Calculated properties

Compound	Symmetry	Theory	Remark	Result
NbGe	No. 198	DFT (r2SCAN)	-	energy above hull 69 meV/atom; cohesive energy 5.54 eV/atom; states at Fermi level 0.38 per eV per atom; unenhanced Sommerfeld coefficient 1.80 mJ/(mol K²); density 8.12 g/cm³
CuIrF$_{6}$	No. 2	DFT (r2SCAN)	-	isochoric heat capacity (50 K) 32.0 J/(mol K); isochoric heat capacity (100 K) 80.0 J/(mol K); isochoric heat capacity (200 K) 137.6 J/(mol K); isochoric heat capacity (298 K) 164.0 J/(mol K); isochoric heat capacity (600 K) 188.8 J/(mol K); isochoric heat capacity (1000 K) 196.0 J/(mol K)
Hf$_{2}$Ti$_{3}$Bi	No. 69	DFT (r2SCAN)	-	energy above hull 81 meV/atom; cohesive energy 4.89 eV/atom; states at Fermi level 0.84 per eV per atom; unenhanced Sommerfeld coefficient 11.82 mJ/(mol K²); density 9.69 g/cm³; formation energy with spin-orbit coupling -0.030 eV/atom
ScFeGa	No. 74	DFT (r2SCAN)	-	energy above hull 35 meV/atom; cohesive energy 4.26 eV/atom; states at Fermi level 0.61 per eV per atom; unenhanced Sommerfeld coefficient 4.35 mJ/(mol K²); density 5.98 g/cm³
VWMo	No. 12	DFT (r2SCAN)	-	energy above hull 5 meV/atom; cohesive energy 6.20 eV/atom; states at Fermi level 0.50 per eV per atom; unenhanced Sommerfeld coefficient 3.57 mJ/(mol K²); density 12.29 g/cm³; formation energy with spin-orbit coupling -0.102 eV/atom
CoCu$_{2}$	No. 187	PBEsol+DMFT	-	electronic heat capacity coefficient γ 32.19 mJ/(mol K²)
amorphous BCN (atomic ratio B:C:N = 43:28:29, 3.231 g/cc)	-	r²SCAN+rVV10	a learned potential made the glass; the glass is under strong stress	vibrational entropy at 300 K 0.544 k_B per atom; zero-point energy 154 meV/atom
CaTi2SnO6	Amm2	DFT (r2SCAN)	-	vibrational entropy (50 K) 12 J/(mol K); vibrational entropy (100 K) 47 J/(mol K); vibrational entropy (200 K) 130 J/(mol K); vibrational entropy (298 K) 200 J/(mol K); vibrational entropy (600 K) 351 J/(mol K); vibrational entropy (1000 K) 472 J/(mol K)